formula, space group, case, functional, remark, result
Gd5O4(TeO3)2Br3, "C2/m, #12", -, r2SCAN, -, largest sphere-integrated spin magnetisation 6.88 μ_B
CuPdO2, Pmmm, -, r2SCAN+U, -, reflectivity at 450 nm 24 %; reflectivity at 550 nm 34 %; reflectivity at 633 nm 35 %; reflectivity at 650 nm 35 %
Ca4Sb3, "I-43d, #220", -, r2SCAN+rVV10, -, CIE 1976 lightness 64; CIE a* -5; colour coordinate b* -9; chroma C* 10
GaAl6BN8, F-43m, -, HSE06+BSE, -, n_BSE(589 nm) 2.231
Rh8SbTe2, "Immm, #71", -, r2SCAN, -, Rh 4d orbital occupancy per atom 8.4; barycentre of the filled part of the Rh 4d band referenced to the Fermi energy -2.65 eV; Sb 5s orbital occupancy per atom 1.5; barycentre of the filled part of the Sb 5s band referenced to the Fermi energy -11.03 eV; Sb 5p orbital occupancy per atom 3.1; barycentre of the filled part of the Sb 5p band referenced to the Fermi energy -5.23 eV
Sr2CoPoO6, "P21/c, #14", -, r2SCAN+U, -, net magnetization 0.00 μB/atom
Y3Zn8, "Immm, #71", -, r2SCAN, -, volume 19.0 Å3/atom
chalcopyrite MgSiP2, "I-42d, #122", -, r2SCAN, -, "phononic thermal conductivity κph parallel to the crystallographic a axis at 300 K from the BTE at the r2SCAN level 26.63 W/(m·K); lattice thermal cond. κ_latt ∥ b (T = 300 K, r2SCAN, Boltzmann eq.) 26.63 W/(m·K); lattice thermal conductivity along the c axis at 300 K (BTE, r2SCAN) 26.11 W/(m·K); phonon mean free path at 50% cumulative lattice thermal conductivity at 300 K (BTE, r2SCAN) 200.4 nm; isotopically pure average lattice thermal conductivity at 300 K (r2SCAN, BTE) 27.07 W/(m·K); four-phonon contribution to the total scattering rate of heat-carrying phonons at 300 K (BTE, r2SCAN) 6.4 %"
CePu4O10, I4/mmm, -, r2SCAN+U, -, hull distance 2 meV atom⁻¹; crystallographic density Dx 10.68 g/cc
2H-Ag, -, "under biaxial strain of +2% in the (11-20) plane, other dimensions fixed", PBEsol, without LO-TO splitting, maximum zone-center phonon frequency (no LO-TO splitting) 150 cm-1
CdHg3Se2Te2, "Cmm2, #35", -, BEEF-vdW, -, volume 34.8 Å3/atom
"amorphous silicon aluminum scandium titanium oxynitride (Al/(Si+Al+Sc+Ti) = 0.34, Sc/(Si+Al+Sc+Ti) = 0.16, Ti/(Si+Al+Sc+Ti) = 0.07, N/(N+O) = 0.16)", -, -, r2SCAN, a learned potential made the glass, formation energy -2.777 eV/atom
NaPr2OsO6, "P21/c, #14", absolute temperature 600 K, r2SCAN, -, Λ_median of heat-carrying phonons 18 nm; median phonon group velocity (heat-carrying modes) 2.7 km/s; median lifetime of the phonons responsible for heat conduction 6.3 ps
C16H8F4N2S2, "P21/c, #14", "vacancy on the carbon sublattice, position 4e, fractional coordinates 0.02, 0.03, 0.34, with the crystal's decomposition phases as atomic reservoirs", r2SCAN+rVV10 with HSE06 band edges, -, defect formation enthalpy with the Fermi energy at midgap 0.54 eV
Zr3Rh4Zn, R-3m, -, r2SCAN, -, ε′(633 nm) 5.2; imaginary dielectric function ε2(633 nm) 13
InGa3N4, P3m1, interstitial H, DD-RSH-CAM, -, E(+/0) - E_VBM 2.07 eV; E_CBM - E(+/0) 0.02 eV
EuAg2, "Imma, #74", 151Eu nuclear gamma resonance (NGR) spectrum, r2SCAN, -, isomer shift at Eu nuclei (EuF3 standard) -8.2 mm/s; Eu quadrupole coupling constant 3.52 mm/s; EFG tensor eigenvalue Vzz for Eu 2.80 ×10²¹ V/m²; ηQ(Eu) 0.86
RbAg2PSeS3, "Cm, #8", -, r2SCAN, -, centroid of the occupied Se 4p PDOS (E_VBM = 0) -2.80 eV; S 3p orbital occupancy per atom 4.7; centroid of the occupied S 3p PDOS (E_VBM = 0) -3.31 eV
Y5Sn3Ge, "P63/mcm, #193", -, r2SCAN, -, interband ε2 at 0.5 eV 52; interband ε2 at 0.75 eV 34; interband ε2 at 1 eV 26; interband ε2 at 1.25 eV 18; interband ε2 at 1.5 eV 15; interband ε2 at 2 eV 20
PbSbO2At, "Cmcm, #63", -, r2SCAN, -, hull distance 0.0 meV atom⁻¹; crystallographic density Dx 8.23 g/cc; energy of formation including the spin-orbit interaction -1.051 eV/atom
Zr5Sn3, "P63/mcm, #193", -, r2SCAN, without LO-TO splitting, maximum zone-center phonon frequency (no LO-TO splitting) 272 cm-1
Al4SiO8, "C2/m, #12", native aluminum interstitial, r2SCAN with HSE06 band edges, further charges may be stable, unpaired electron number in the q = +3 state 0.00; unpaired electron number in the q = +2 state 1; unpaired electron number in the q = +1 state 0.00
LiAg4Cl7, "Cm, #8", -, HSE06, -, calculated Eg (one spin channel) 3.86 eV
NbNiRh, "Amm2, #38", -, r2SCAN, -, mean Nb Bader volume 12.8 Å^3; mean Ni Bader volume 12.6 Å^3; mean Rh Bader volume 16.7 Å^3